Computed values

SiTc2W (Fm-3m), start: HSE06 by G0W0 from HSE06 with spin-orbit coupling → margin of the class by G0W0 0.34 eV, inversion energy by G0W0 (negative if inverted) -1.79 eV, lasting inversion energy by G0W0 0.00 eV